Calculated properties

Compound, Space group, System, Method, Remark, Result
CuMgPdSi, F-43m, -, r2SCAN, -, "abs. cross section per particle volume (small sphere in water, 400–700 nm) 14 μm²/μm³; abs. cross section per particle volume (small sphere in water, 700–1350 nm) 14 μm²/μm³"
AgCaZn, Ima2, -, r2SCAN, -, g(EF) 0.53 per eV per atom
Al4CoIrRh2(11-20), R-3m, slab thickness = 10.4 Å, SevenNet-0 (machine-learned potential), -, γ_surf 1.86 J/m^2
Al5GaP6, P-4m2, at 3 GPa, r2SCAN, doubtful: the differences between the cells may be largely numerical noise or rounding, lowest q = 0 optical phonon frequency ν_opt (minus sign if imaginary) 81.23 cm^-1
C6H6NO6P, P21, -, r²SCAN+rVV10, -, Bader volume averaged over C sites 10.2 Å3; Bader volume averaged over H sites 4.1 Å3; Bader volume averaged over P sites 2.8 Å3; Bader volume averaged over O sites 16.4 Å3; Bader volume averaged over N sites 6.8 Å3
InMnTe3Ti, P21/m, -, r²SCAN+rVV10, -, E_f -0.56 eV atom⁻¹
Bi2Nb4Si, I4/mcm, -, r2SCAN, -, dNN(Si–Si) 2.47 Å; dNN(Nb–Si) 2.61 Å; dNN(Nb–Bi) 2.94 Å
AlAs4Ga7P4, R3m, "neutral As vacancy (site 1 of 4), 48-atom supercell, elemental reference states", PET-OMat-S+D3(BJ) (machine-learned potential), -, defect formation energy 2.80 eV